* amorphous Si84Mg16 oxynitride with 49% N: r2SCAN+rVV10 (remark: a learned potential made the glass) volumetric mass density 2.82 g cm⁻³
* Cs4NiAs2 [R-3m]: r2SCAN+rVV10 minimum nickel–arsenic bond distance d_min 2.22 Å, minimum cesium–nickel bond distance d_min 3.65 Å, minimum cesium–arsenic bond distance d_min 3.66 Å
* CsO2I [C2/c]: AM05 (remark: doubtful: it includes the strain energy of another functional's geometry) enthalpy of formation -0.79 eV/atom
* BaV2TeO8 [P21/c]: r2SCAN B0 41 GPa
* SrB2Se4 [P21/c]: r2SCAN energy above the hull (EAH) 20 meV per atom, crystal binding energy relative to isolated atoms 4.28 eV/atom, crystal density 4.51 g cm⁻³
* MgCoRhSn [F-43m]: r2SCAN density of states at the Fermi level with spin-orbit coupling 0.25 per eV per atom
* Cr5O2(PO4)2 [P-1]: HSE06 computed min. direct gap 3.71 eV
* Ti2Ir2PdCuAl2 [P-4m2]: r2SCAN EFG Vzz (Al) 0.37 ×10²¹ V/m², (Vxx − Vyy)/Vzz at the Al site 0.68, absolute value of eQV_zz/h at the aluminum nucleus 1.32 MHz, frequency of the uppermost Al NQR line 0.370 MHz
* LaAgNiZn [R3m]: r2SCAN enthalpy of formation -0.25 eV/atom
* NaNbO2F2 [P21/c], at 300 K: r2SCAN lattice thermal conductivity 2.2 W m⁻¹ K⁻¹, lattice thermal conductivity κl in the absence of isotopic disorder 2.2 W m⁻¹ K⁻¹, lattice thermal conductivity of a polycrystal with 100 nm grains 2.0 W m⁻¹ K⁻¹, lattice component of thermal diffusivity 0.86 mm²/s, CV per unit volume 2.53 MJ/(m³ K), anharmonic linewidth/frequency (heat-capacity-weighted, %) 4.3
* TaNi2Te2Se [P21/m]: r2SCAN+rVV10 density of states at the Fermi level with spin-orbit coupling 0.49 per eV per atom
* MnGa2Se3S [P1]: r2SCAN pressure derivative of the band gap 52.8 meV/GPa, computed ∂Eg/∂(ln V) -2.12 eV, computed direct band gap deformation potential ∂Eg,dir/∂ln V -2.54 eV, volume dependence of the magnetic moment, ∂ln m/∂ln V 0.06, K 40.1 GPa
* Zr6AuSn [Pm-3]: r2SCAN B0 114 GPa
* MoCr2Ni9 [P4/mmm]: r2SCAN computed band-gap energy 0.00 eV
* Ba3As4O [P21/c]: r2SCAN+rVV10 O 2p orbital occupancy per atom 5.2, centroid of the occupied O 2p PDOS (E_VBM = 0) -2.60 eV
* Ga2AlNP2 [P3m1], +2% biaxial strain in the (0001) plane: r2SCAN lowest optical-branch frequency at the BZ center (negative for an imaginary mode) 73.76 cm^-1
* Ca4SeS3 [P2/c]: r2SCAN minimum calcium–sulfur bond distance d_min 2.83 Å, minimum calcium–selenium bond distance d_min 2.91 Å
* Tl2Bi2USe6 [C2/m]: r2SCAN+rVV10 shifted to the HSE06 gap refractive index (589 nm, 37° from c) 3.19, nb(589 nm) 3.37, refractive index at 589 nm for light polarized at 19° to a 3.46
* Cs2CuCrS4 [C2/c]: r2SCAN+rVV10 shifted to the HSE06 gap long-wavelength index of refraction 2.31, ε_inf 5.34, n(589 nm) 2.65, optical birefringence (λ → ∞) 0.202, refractive-index anisotropy at 589 nm 0.239, direct absorption edge (α = 1 μm⁻¹) 1.49 eV
* CuBrI [Cmc21], at 4 GPa: HSE06+D3(BJ) computed band-gap energy 0.00 eV
* K3Ca3IO8 [R-3m]: HSE06 computed band-gap energy 2.29 eV
* F as an interstitial at the interface of C49-TiSi2(131) on Si(111), 1.3×10¹⁴ per cm²: r2SCAN (remark: another sort of site lies lower; a lone dopant may differ; an idealized interface; this method failed its lab check) relative energy of an interstitial in bulk silicon (main interface site as zero) 1.50 eV, energy at an interstitial site in the interface with respect to the main interfacial site 0.00 eV, energy of the dopant on an interfacial Si site with respect to the main interface site -0.15 eV, interstitial impurity energy in bulk C49-TiSi2 relative to the main interface site 3.67 eV, substitutional impurity energy on the Si site in bulk C49-TiSi2, relative to the main interface site 1.98 eV
* ZnFeO(PO4) [Cc], (100) surface: r2SCAN+U γ_surf 0.38 J m⁻²
* V3O5F [Pm]: r2SCAN+U computed band-gap energy 0.15 eV
* AcCuOS [P4/nmm]: r2SCAN energy above the hull (EAH) 0.0 meV per atom, crystal binding energy relative to isolated atoms 5.54 eV/atom, crystal density 7.74 g cm⁻³, ΔEf with SOC -2.233 eV/atom
* La4In5Ge2 [P2/m]: r2SCAN CIE L* 77, CIELAB a* (+ red, − green) 0.00, CIELAB b* 3, CIE 1976 a,b chroma 3
* VNi4Pd3 [I4/mmm]: r2SCAN absolute value of eQV_zz/h at the nickel nucleus 9.00 MHz, frequency of the uppermost Ni NQR line 4.51 MHz
* SnTe3O8 [Ia-3], Te on Sn's site, in the growth that favours it most: r2SCAN with HSE06 band edges (remark: further charges may be stable) defect formation energy ΔHD,q (q = +2, EF = EV) -3.95 eV
* Ta2MnCoIr2Zn2 [P-4m2], Ir-193 Moessbauer spectrometry: r2SCAN site-averaged isomer shift δIS (rel. to Ir metal) 1.08 mm/s
* rock-salt rubidium fluoride [Fm-3m]: r2SCANh single-crystal elastic constant C33 66.0 GPa, single-crystal elastic constant C44 9.3 GPa, single-crystal elastic constant C66 9.3 GPa; vs experimental value: C44 9.3 GPa (NaCl type, single crystal, 298 K)
* KCaBiBr6 [P-31c]: r2SCAN shifted to the HSE06 gap + spin-orbit coupling n⊥c (λ = 589 nm) 2.07, n (E ∥ c, λ = 589 nm) 2.04
* Be [P63/mmc]: PBEsol near-Fermi-level density of states (DOS, window half-width ≈ 0.4 eV) 0.064 states/eV per atom